r²SCAN gives V2MnCoIr2Al2 (space group #115) a 400–700 nm absorption cross section per volume of a sphere in water in the small-particle limit of 9.4 μm²/μm³ and a 700–1350 nm absorption cross section per volume of a sphere in water in the small-particle limit of 5.7 μm²/μm³. B1WC gives Ag2GeTe2S (space group Cmc21) (at 1 GPa) a theoretical direct gap Eg,dir of 1.005 eV. r²SCAN gives NdMn12 intermetallic (space group #119) a 400–700 nm absorption cross section per volume of a sphere in water in the small-particle limit of 15 μm²/μm³ and a 700–1350 nm absorption cross section per volume of a sphere in water in the small-particle limit of 4.8 μm²/μm³. HSE gives Sr2PtCmO6 (space group #14) a theoretical energy band gap of 0.00 eV.